Compound	Symmetry	Case	Theory	Remark	Result
Sr2AgAu6Ge	C2/m, no. 12	-	r²SCAN	-	density of states at the Fermi level 0.32 per eV per atom
V4O9	Pnma, no. 62	-	r2SCAN+U	-	CIELAB lightness L* 50; CIELAB red-green coordinate a* -3; b* 0.00; chroma (C*_ab) 3
Rb2CrS2	Immm, no. 71	-	r2SCAN+rVV10	-	cell volume per atom 26.9 Å3/atom
ScAs on 6H-SiC(0001)	-	-	r²SCAN	-	specific interfacial energy 2.12 J m⁻²
C3HBN	P-3m1, no. 164	-	diffusion Monte Carlo on cohesion (with LDA's fixed nodes, against r2SCAN+rVV10)	-	DMC correction to the cohesive energy -0.01 eV atom⁻¹
Ni2In3	P-3m1, no. 164	+2% biaxial strain in (11-20), no Poisson relaxation	r²SCAN	-	lowest ω_opt(Γ) (< 0 if imaginary) 102.4 cm⁻¹
TaNbFe	Ima2, no. 46	-	r²SCAN	-	plasma frequency ω_p 2.77 eV; root-mean-square Fermi velocity 2.43 ×10⁵ m/s; resistivity–mean free path product (ρλ) 17.0 ×10⁻¹⁶ Ω m²; lowest free-carrier plasma energy 2.74 eV; maximum plasma frequency 2.83 eV; best-axis ρλ 16.6 ×10⁻¹⁶ Ω m²
C15H16N2S	P-1, no. 2	-	r2SCAN+rVV10	-	average QTAIM charge of C 0.08 e; average QTAIM charge of H 0.10 e; average QTAIM charge of N -1.32 e; average QTAIM charge of S -0.08 e
Sr5Au2O8	I4/mmm	-	r²SCAN	-	one-dimensional rms displacement of Sr atoms at 0 K 0.041 Å; one-dimensional rms displacement of Au atoms at 0 K 0.029 Å; one-dimensional rms displacement of O atoms at 0 K 0.058 Å
Ca2Pt4GaSi3	P-4m2	-	r²SCAN	-	400–700 nm absorption cross section per volume of a sphere in water in the small-particle limit 27 μm²/μm³; 700–1350 nm absorption cross section per volume of a sphere in water in the small-particle limit 4.9 μm²/μm³
KBi(C2O4)2·5H2O	Fdd2, no. 43	-	r2SCAN+rVV10	-	bulk modulus 40 GPa
alpha-Mg3Bi2	P-3m1	-	r2SCAN and r2SCAN+rVV10	-	ε_inf 14.9; ionic contribution to the dielectric constant 14.7; RI 3.86; Δn 0.346; optical reflectivity at photon energies below E_g 0.346; optical polarizability 27.1 Å³ per formula unit
Fm-3m HfN(100) on I-4 BAsO4(100)	-	-	r2SCAN+rVV10	this method failed a lab check: work of separation	work per unit area to separate the interface into two free surfaces 3.19 J m⁻²
Sr2Rh2Sn	C2/c	-	r²SCAN	-	ρ × λ (worst axis) 63.0 ×10⁻¹⁶ Ω m²
AgPtTe4	C2/m, no. 12	-	r2SCAN+rVV10	-	d_NN(Pt–Te) 2.70 Å; d_NN(Ag–Te) 2.81 Å
Zr2SnSb3	P-4m2, no. 115	-	r²SCAN	-	ε_1 at 633 nm 14; Im(ε) at 633 nm 22